With r2SCAN+rVV10, we obtain for CaGeTe2 (R-3m) a conventional cell volume (hexagonal axes) of 352.7 Å³ and a number of atoms in the cell of 12.
Calculations on InSc3O (Cm) with DFT-r2SCAN yield a conventional cell volume (20 atoms) of 380.4 Å³ and a volume per atom of 19.02 Å³.
Calculations on K4BN2Cl (P321) with DFT-r2SCAN yield a conventional cell volume (24 atoms) of 595.7 Å³ and a volume per atom of 24.82 Å³.
Calculations on MnCr5 (Cmmm) with DFT-r2SCAN yield a conventional cell volume of 133.1 Å³ and a number of atoms in the cell of 12.
Calculations on cubic BN with PET-OMat-S+D3(BJ) (machine-learned potential) yield a conventional cell volume of 46.83 Å³ and a number of atoms in the cell of 8.
With DFT-r2SCAN, we obtain for GaInS2Te (Imm2) a conventional cell volume (Z = 4) of 580.9 Å³ and a volume per atom of 29.05 Å³.
With DFT-r2SCAN, we obtain for YScPt (P-62m) a conventional cell volume of 203.1 Å³ and a number of atoms in the cell of 9.
With DFT-HSE06, we obtain for ordered ScAl0.5Ga0.5 (Fm-3m) a conventional cell volume (16 atoms) of 303.9 Å³.
With DFT-r2SCAN, we obtain for Ba2In13BiTe2 (Cmcm) a conventional cell volume (Z = 4) of 2236 Å³ and a volume per atom of 31.05 Å³.
With DFT-r2SCAN, we obtain for Cs4Ca4AsPSb2 (C2) a conventional cell volume of 966.3 Å³, a number of atoms in the cell of 24 and a volume per atom of 40.26 Å³.
With r2SCAN+rVV10, we obtain for BaSrGe4P4 (P2/m) a conventional cell volume of 225.7 Å³ and a number of formula units Z of 1.
With r2SCAN+U, we obtain for TiCrO3 (P-1) a conventional cell volume of 102.7 Å³ and a number of formula units Z of 2.
Calculations on Sn2Cd2AsP3 (Fmm2) with DFT-r2SCAN yield a conventional cell volume of 836.3 Å³, a number of atoms in the cell of 32 and a volume per atom of 26.13 Å³.
Calculations on AlGa2ScN4 (P-42m) with PET-MAD-S 1.6 (machine-learned potential) yield a conventional cell volume of 95.03 Å³ and a number of atoms in the cell of 8.
With DFT-PBE, we obtain for alpha-CaF2 a conventional cell volume of 167.8 Å³, a number of formula units Z of 4 and a volume per atom of 13.98 Å³.
Calculations on IrNi (R-3m) with DFT-PBEsol yield a conventional cell volume (hexagonal axes) of 74.71 Å³ and a number of formula units Z of 3.
Calculations on TiAlScO5 (Pnma) with DFT-r2SCAN yield a conventional cell volume (32 atoms) of 361.9 Å³.
With SevenNet-l3i5 (machine-learned potential), we obtain for K2CuAsCl6 (Fm-3m) a conventional cell volume (40 atoms) of 1019 Å³.
With r2SCAN+D4, we obtain for C3PN3 (R3c) a conventional cell volume (hexagonal axes) of 785.0 Å³ and a number of atoms in the cell of 42.
Calculations on MoWS3Se (Cm) with rVV10 yield a conventional cell volume of 231.0 Å³, a number of atoms in the cell of 12 and a volume per atom of 19.25 Å³.
With optB88-vdW, we obtain for OsSe2 (P4_2/mnm) a conventional cell volume of 127.2 Å³ and a number of atoms in the cell of 6.
Calculations on L10 NiCu with MEAM (force field) yield a conventional cell volume (2 atoms) of 22.70 Å³ and a volume per atom of 11.35 Å³.
Calculations on Hf2Sb (I4/mmm) with DFT-r2SCAN yield a conventional cell volume of 262.8 Å³ and a number of atoms in the cell of 12.
With DFT-r2SCAN, we obtain for Zn8Ag3Sc (Pm-3m) a conventional cell volume of 578.9 Å³, a number of formula units Z of 3 and a volume per atom of 16.08 Å³.
With DFT-PBE, we obtain for NdOCl (P4/nmm) a conventional cell volume of 113.8 Å³, a number of formula units Z of 2 and a volume per atom of 18.96 Å³.
Calculations on TiInB (Cmcm) with DFT-r2SCAN yield a conventional cell volume of 183.7 Å³ and a number of formula units Z of 4.
Calculations on CdZn4O5 (R3m) with DFT-PBEsol yield a conventional cell volume (hexagonal axes) of 375.9 Å³ and a number of formula units Z of 3.
With SevenNet-l3i5+D3(BJ) (machine-learned potential), we obtain for C10H6O6 (C2/c) a conventional cell volume (88 atoms) of 868.3 Å³ and a volume per atom of 9.867 Å³.
With DFT-PBE, we obtain for Hg4SSeTe2 (P3m1) a conventional cell volume of 262.4 Å³ and a number of formula units Z of 1.
With DFT-PBE, we obtain for AlNaCs2H6 (Fm-3m) a conventional cell volume (Z = 4) of 651.3 Å³.
With DFT-PBEsol, we obtain for Pd2La3Ge2 (Immm) a conventional cell volume (14 atoms) of 342.5 Å³.
Calculations on TiVMo2N2 (Amm2) with DFT-PBEsol yield a conventional cell volume (12 atoms) of 139.0 Å³.